First-principles data

Within rev-vdW-DF2, GaAlO₃ (R3m, rhombohedral) is found to have a unit cell volume (hexagonal axes) of 155.0 Å³ and a number of formula units Z of 3.
BeCdHgTe₃ (P3m1, trigonal) was studied in MACE-MPA-0 (machine-learned potential), where its unit cell volume equals 192.2 Å³, its number of atoms in the cell equals 6 and its volume per atom equals 32.03 Å³.
Within HISS, V₂In (I4/mmm, tetragonal) is found to have a unit cell volume of 93.16 Å³ and a number of formula units Z of 2.
SnHg₃ZnS₅ (R3m, rhombohedral) was studied in r2SCAN, where its unit cell volume (hexagonal axes, Z = 3) equals 777.7 Å³.
Within r2SCAN, YFe₂Si₂ (I4/mmm, tetragonal) is found to have a unit cell volume (10 atoms) of 156.0 Å³ and a volume per atom of 15.60 Å³.
LuCuO₃ (Pnma, orthorhombic) was studied in r²SCAN+U, where its unit cell volume (Z = 4) equals 217.2 Å³ and its volume per atom equals 10.86 Å³.
InAlN₂ (Pmn2₁, orthorhombic) was studied in PBE, where its unit cell volume equals 104.6 Å³ and its number of formula units Z equals 2.
Ni₅PdGe₃ (Amm2, orthorhombic) was studied in MACE-MPA-0 (machine-learned potential), where its unit cell volume (18 atoms) equals 226.2 Å³ and its volume per atom equals 12.57 Å³.